DFT results

We ran DFT (PBEsol) on Fe5Pb intermetallic (space group P4/mmm) (ISPIN = 1) and found that its D(E) averaged from about 0.4 eV below to about 0.4 eV above EF is 2.211 states/eV per atom.
We ran DFT (r2SCAN) on the B_Ru + Ru_B antisite pair in ReB2-type RuB2 (charge: 0) and found that its swap energy ΔE_swap for two nearby atoms is 4.69 eV.
When the yttrium aluminum silicide Y2AlSi2 (space group Immm) (under biaxial strain of +1% in the (001) plane) is calculated with PET-OMAD-S (machine-learned potential), the min. optical phonon freq. at Γ (imag. as negative) is 136.9 cm-1.
When Sc2AgIn intermetallic (space group P4/mmm) is calculated with DFT (r2SCAN), the scandium 3d density of states at the Fermi energy per eV per scandium atom is 1.08, the silver 4d density of states at the Fermi energy per eV per silver atom is 0.079, the indium 5s density of states at the Fermi energy per eV per indium atom is 0.021 and the indium 5p density of states at the Fermi energy per eV per indium atom is 0.26.
We ran DFT (r2SCAN) on VPd5Pt4 intermetallic (space group C2/m) and found that its N(EF) including spin-orbit coupling is 0.90 per eV per atom.
We ran r2SCAN with hybrid band edges on the 4H-SiC–Y0.8Sc0.2O0.91N0.39 interface (remark: a learned potential made the glass; this method failed a lab check: barrier for electrons) and found that its conduction-edge offset (barrier for electrons) is -0.14 eV.
We ran r2SCAN+rVV10 with HSE06 band edges on the point defect Te(i) in defect chalcopyrite ZnAl2Te4 (Δμ at the growth limit of lowest defect ΔHf) and found that its defect formation energy at the valence band maximum (q = +4) is 2.09 eV, its defect formation energy at the valence band maximum (q = +3) is 1.50 eV and its defect formation energy at the valence band maximum (q = -1) is 4.67 eV.
We ran r2SCAN shifted to the HSE06 gap on the lead scandium sulfide PbSc2S4 (space group Pnma) and found that its static index of refraction (electronic only) is 2.82, its high-frequency relative permittivity is 7.97, its refractive index n (λ = 589 nm) is 3.09, its birefringence Δn at long wavelengths is 0.040, its optical anisotropy Δn (589 nm) is 0.054 and its direct absorption edge (α = 1 μm⁻¹) is 2.88 eV.
When the lithium nickel chloride LiNiCl4 (space group P-1) is calculated with r2SCAN+U+rVV10, the in-plane electron effective mass is 2.5 m_e, the DOS effective mass md* of the conduction band is 9.0 m_e, the CB effective density of states at 300 K is 6.8e+20 cm⁻³, the splitting between the lowest CB and the next like-spin CB is 1.60 eV, the hole effective mass is 2.6 m_e and the hole mass mh along the layers is 2.2 m_e.
We ran DFT (r2SCAN) on CsRbSi4O9 (space group P6_3) and found that its mass density is 4.07 g/cm^3, its formation energy ΔEcp relative to the most competing phases is 24 meV/atom and its cohesive energy (E_coh) is 5.88 eV/atom.
We ran DFT (r2SCAN) on melilite-type Na2LiBe2F7 and found that its centre wavenumber of the strongest Raman band is 523 cm-1, its % of total integrated Raman intensity in the dominant peak is 55, its Raman scattering efficiency of the most intense mode is 4.5 ×10⁻⁹ per cm per sr, its Raman efficiency summed over all modes is 8.1 ×10⁻⁹ per cm per sr and its mean ε∞ is 1.78.
When CuInZrSeS2 (space group Cmcm) is calculated with r2SCAN+SOC, the valence-band spin splitting Δv is 0.00 meV, the VB spin-splitting coefficient α is 0.00 eV Å, the energy separation of the spin-split conduction bands is 0.00 meV and the linear spin-splitting coefficient of the conduction band is 0.00 eV Å.